Computed values

- Cs2Mg3NpF12 [R-3m]: r²SCAN+U energy above hull 29 meV/atom, density 4.51 g/cm³
- AgGa5Te8 [C2, monoclinic]: r²SCAN + spin-orbit coupling (remark: The undoped crystal's own electrons and holes change the coefficient by 10 μV/K or more up to 10¹⁸ per cm³ at 300 K, up to 10¹⁹ at 600 K and up to 10²⁰ at 900 K, and the second set's often at heavier doping and lower temperature too. Those values, of which some even have their sign reversed, hang on the gap, and on giving electrons and holes the same relaxation time. r2SCAN usually makes a gap too narrow. HSE06 gives these bands a gap of 0.56 eV) undoped Seebeck coefficient (third, 300 K) -197 μV/K, undoped Seebeck coefficient (third, 600 K) -126 μV/K, undoped Seebeck coefficient (third, 900 K) -103 μV/K
- ZrGeTe4 [Cmc2_1, orthorhombic], Vac_Ge: r²SCAN+rVV10 with HSE06 band edges transition level above valence band (0/-1) 0.49 eV, transition level below conduction band (0/-1) 0.25 eV, transition level above valence band (-1/-2) 0.59 eV, transition level below conduction band (-1/-2) 0.16 eV
- CaAgP [P-62m, hexagonal], Vac_Ag: r²SCAN with HSE06 band edges transition level above valence band (0/-1) 0.02 eV, transition level below conduction band (0/-1) 0.13 eV
- Cs2PtAu2 [Cmce, orthorhombic]: r²SCAN+rVV10 density 9.66 g/cm³, energy above competing phases 13 meV/atom, cohesive energy 3.34 eV/atom, states at Fermi level 0.29 per eV per atom
- YCu2Si [Cmcm, orthorhombic]: r²SCAN computed band gap 0.00 eV
- Fe3Co5 [R-3m]: r²SCAN absorption of a small sphere in water (400 to 700 nm) 14 μm²/μm³, absorption of a small sphere in water (700 to 1350 nm) 6.1 μm²/μm³
- ordered Mg1.5Zn1.5As2 [Cm, monoclinic]: r²SCAN distance to the next valence band 0.03 eV
- KY(CO3)2 [C2/c, monoclinic]: r²SCAN energy above hull 0.0 meV/atom, cohesive energy 6.05 eV/atom, density 3.17 g/cm³
- NaMgSb [F-43m]: GGA-PBEsol lowest optical phonon at the zone centre (negative if imaginary) 179.8 cm⁻¹, birefringence (extraordinary less ordinary index) 0.000
- YPSe4 [P-1]: r²SCAN + spin-orbit coupling undoped Seebeck coefficient (best conducting, 900 K) -264 μV/K, undoped Seebeck coefficient (second, 900 K) -711 μV/K, undoped Seebeck coefficient (third, 900 K) 219 μV/K
- HgIn4Sb4Se [R3m, rhombohedral]: GAM energy of formation -0.08 eV/atom
- RbMgZnF6 [Imma, orthorhombic]: r²SCAN Curie temperature 143 K, mean field temperature 212 K, Curie Weiss temperature 212 K, magnon bandwidth 217 meV
- FeTe2O5 [Pna2_1, orthorhombic]: r²SCAN+U computed band gap 1.86 eV
- Cd2MgS2Te [I-4m2]: HSE06 volume 27.4 Å³/atom
- ordered Rb0.25K1.75O [Imm2, orthorhombic]: MACE-MPA-0 (machine-learned potential) bulk modulus 22 GPa
- Zn3GaB6PO12 [R3m, rhombohedral]: r²SCAN gap slope with pressure 39.7 meV/GPa, computed gap slope with log volume -7.87 eV, computed least direct gap slope with log volume -7.87 eV, hydrostatic bulk modulus 198 GPa
- Y3Mg3CuAuAl [P-6, hexagonal]: r²SCAN field gradient Vzz (Cu) 1.23 ×10²¹ V/m², field gradient's asymmetry (Cu) 0.00, quadrupole coupling size (Cu) 6.55 MHz, highest NQR line (Cu) 3.28 MHz, field gradient Vzz (Al) 1.24 ×10²¹ V/m², field gradient's asymmetry (Al) 0.00
- Ge11Si23Te66 glass: r²SCAN+rVV10 (remark: a learned potential made the glass; this method failed its lab check; its conductivities tend to be low) Allen-Feldman thermal conductivity (600 K) 0.117 W/(m K)
- Ba2AgAlS4 [P21/c]: r²SCAN+rVV10 mean Bader basin volume (Ag) 21.5 Å³, mean Bader basin volume (Ba) 26.2 Å³, mean Bader basin volume (Al) 5.2 Å³, mean Bader basin volume (S) 30.9 Å³
- Sr2Ir4InSb3 [P-4m2, tetragonal], (100) face, SrIr2Sb2-terminated, with SrIr2InSb beneath: r²SCAN work function 3.83 eV
- Na3B7O12 [P-1, triclinic]: r²SCAN nearest neighbours (B–O) 1.35 Å, nearest neighbours (Na–O) 2.23 Å
- Ca5Ag2Ga [I4/mcm, tetragonal]: r²SCAN field gradient Vzz (Ag) -5.84 ×10²¹ V/m², field gradient's asymmetry (Ag) 0.13, field gradient Vzz (Ga) 1.58 ×10²¹ V/m², field gradient's asymmetry (Ga) 0.00, quadrupole coupling size (Ga) 6.53 MHz, highest NQR line (Ga) 3.26 MHz
- HfTa4W [C2/m]: r²SCAN absorption of a small sphere in water (400 to 700 nm) 16 μm²/μm³, absorption of a small sphere in water (700 to 1350 nm) 4.6 μm²/μm³
- LaNi2Pd3 [P6/mmm]: r²SCAN + spin-orbit coupling spin magnetisation 0.16 T
- CaAg6Ga4 [P-6m2, hexagonal], Ge_Ga (9-fold site), 1 out of 12: HSE06 substitution energy 0.50 eV
- BaSrSb2 [P-62m]: r²SCAN+rVV10 energy above hull 14 meV/atom, cohesive energy 3.63 eV/atom, density 4.86 g/cm³, formation energy with spin-orbit coupling -1.192 eV/atom
- La10Sn3Bi3 [P-62m, hexagonal]: r²SCAN shear modulus 27.6 GPa, Young's modulus 69.7 GPa, Poisson ratio 0.26, density 7.08 g/cm³, hydrostatic bulk modulus 48.2 GPa, universal anisotropy index 0.07
- β-Si3N4, Al_Si–O_N pair: HSE06 binding energy (positive if they attract) (Al_Si(-1) + O_N(+1) → Al_Si–O_N(0)) 1.34 eV
- ScMg2Ir [Cmcm, orthorhombic]: r²SCAN electrons per atom (filled shells, Sc 3d) 2.0, band centre from the Fermi level (filled shells, Sc 3d) -2.08 eV, electrons per atom (filled shells, Ir 5d) 8.5, band centre from the Fermi level (filled shells, Ir 5d) -2.62 eV
- Cs4Ac3BiS8 [R-3m, rhombohedral]: r²SCAN shifted to the HSE06 gap + spin-orbit coupling onset of direct absorption at 1 per μm 2.99 eV, computed onset above band gap 0.11 eV, onset of direct absorption at 10 per μm 3.08 eV, direct absorption at 589 nm 0.00 per μm, efficiency of an ideal solar cell 0.5 μm thick by direct absorption 4.5 %
- artroeite (PbAl(OH)2F3): r²SCAN+rVV10 rms displacement at 298 K (F, a) 0.106 Å, rms displacement at 298 K (F, b) 0.138 Å, rms displacement at 298 K (F, c) 0.123 Å